- LaCuSe2 (space group P21/c), interstitial H, in the growth that favours it most: r2SCAN with HSE06 band edges formation energy with the Fermi level at midgap 1.54 eV
- trigonal BaMg2Sb2 (space group P-3m1, trigonal), barium-site erbium, at the defect's most favorable μ limit: r2SCAN+rVV10 with HSE06 band edges formation energy with the Fermi level at midgap 0.39 eV
- rutile O2Sn (space group P42/mnm, tetragonal), oxygen vacancy, at the defect's most favorable μ limit: r2SCAN with HSE06 band edges formation energy with the Fermi level at midgap -0.03 eV
- orthorhombic AlNOZn (space group Pmc21, orthorhombic), zinc-site indium, Δμ from equilibrium with the host's decomposition products: r2SCAN with HSE06 band edges formation energy with the Fermi level at midgap 0.46 eV
- LaAuO (space group P4/nmm), O vacancy, in the growth that favours it most: r2SCAN with HSE06 band edges (remark: The perfect crystal gains by a distortion that a defect or a carrier set off in another calculation, so it is probably unstable at 0 K, and these numbers are for the undistorted form; Its formation energy is below zero at every Fermi level, so either the crystal takes up this defect in bulk, or a competing phase that would limit it isn't listed) formation energy with the Fermi level at midgap -0.48 eV
- tetragonal OSZn2 (space group I-42d, tetragonal), antisite oxygen on the sulfur sublattice, at the defect's most favorable μ limit: r2SCAN with HSE06 band edges formation energy with the Fermi level at midgap 0.20 eV
- 4H-SZn, sulfur-site chlorine, 2b site at fractional coordinates 1/3, 2/3, 0.44, optimal growth conditions for forming this defect: r2SCAN with HSE06 band edges (remark: further charges may be stable) formation energy with the Fermi level at midgap 0.29 eV
- orthorhombic AuBaFS (space group Cmme, orthorhombic), barium-site potassium, at the defect's most favorable μ limit: r2SCAN with HSE06 band edges formation energy with the Fermi level at midgap -0.65 eV
- orthorhombic AsCs3S4 (space group Pnma, orthorhombic), interstitial sulfur, at the defect's most favorable μ limit: r2SCAN+rVV10 with HSE06 band edges formation energy with the Fermi level at midgap 0.25 eV
- B1 PbSe, lead-site bismuth, at the defect's most favorable μ limit: r2SCAN+rVV10 with HSE06 band edges (remark: further charges may be stable) formation energy with the Fermi level at midgap -0.02 eV
- K2Zr(BO3)2 (space group R-3m), Zr on K's site, in the growth that favours it most: r2SCAN with HSE06 band edges formation energy with the Fermi level at midgap 2.67 eV
- orthorhombic AgAlSeTe (space group I212121, orthorhombic), antisite tellurium on the selenium sublattice, at the defect's most favorable μ limit: r2SCAN+rVV10 with HSE06 band edges formation energy with the Fermi level at midgap -0.05 eV
- monoclinic InP3Rb6S14 (space group C2/c, monoclinic), hydrogen interstitial, at the defect's most favorable μ limit: r2SCAN+rVV10 with HSE06 band edges formation energy with the Fermi level at midgap 1.60 eV
- monoclinic Bi2MgS4 (space group C2/m, monoclinic), sulfur vacancy, Wyckoff 4i, x = 0.17, y = 0, z = 0.68, growth conditions giving the defect its lowest formation energy: r2SCAN with HSE06 band edges (remark: further charges may be stable) formation energy with the Fermi level at midgap 1.12 eV
- tetragonal As4CdGe2Mg (space group I-4, tetragonal), antisite cadmium on the magnesium sublattice, at the defect's most favorable μ limit: r2SCAN+rVV10 with HSE06 band edges formation energy with the Fermi level at midgap -0.01 eV
- M-O4TaTb, oxygen-site fluorine, at (0.16, 0.29, 0.66), Wyckoff 8f, defect E_form minimized over allowed chemical potentials: r2SCAN with HSE06 band edges formation energy with the Fermi level at midgap -0.59 eV
- 4H-CSi, carbon-site strontium, 2a position (0, 0, 0.19), optimal growth conditions for forming this defect: r2SCAN with HSE06 band edges (remark: further charges may be stable) formation energy with the Fermi level at midgap 11.31 eV
- monoclinic CaGe4O9 (space group C2, monoclinic), interstitial germanium, at the defect's most favorable μ limit: r2SCAN with HSE06 band edges formation energy with the Fermi level at midgap -0.11 eV
- TaPtGa (space group F-43m), B on Ga's site, in the growth that favours it most: r2SCAN with HSE06 band edges formation energy with the Fermi level at midgap 3.03 eV
- Er2MgSe4 spinel, erbium-site calcium, at the defect's most favorable μ limit: r2SCAN+rVV10 with HSE06 band edges (remark: further charges may be stable) formation energy with the Fermi level at midgap 0.51 eV
- orthorhombic SiP2 (space group Pbam), interstitial H, in the growth that favours it most: r2SCAN+rVV10 with HSE06 band edges formation energy with the Fermi level at midgap 1.13 eV
- orthorhombic B3Ca4KO9 (space group Ama2, orthorhombic), boron-site silicon, Wyckoff site 4b, x = 0.25, y = 0.33, z = 0.82, growth conditions minimizing the defect formation energy: r2SCAN with HSE06 band edges formation energy with the Fermi level at midgap 0.22 eV
- double perovskite O6Sr2WZn (space group P21/c, monoclinic), strontium-site lanthanum, at the defect's most favorable μ limit: r2SCAN with HSE06 band edges (remark: further charges may be stable; The perfect crystal gains by a distortion that a defect or a carrier set off in another calculation, so it is probably unstable at 0 K, and these numbers are for the undistorted form) formation energy with the Fermi level at midgap -0.94 eV
- trigonal Bi2Ca2Se5 (space group P-3m1, trigonal), interstitial bismuth, at the defect's most favorable μ limit: r2SCAN+rVV10 with HSE06 band edges (remark: further charges may be stable) formation energy with the Fermi level at midgap 0.59 eV